Calculated properties

We ran r2SCAN+rVV10 on AgSb2Te3 in Immm and found that its bulk resistivity times mean free path along the axis where the product is largest is 28.1 ×10⁻¹⁶ Ω m². We ran r2SCAN meta-GGA on Pt6B in C2/c, monoclinic and found that its bulk resistivity times mean free path along the axis where the product is largest is 8.73 ×10⁻¹⁶ Ω m².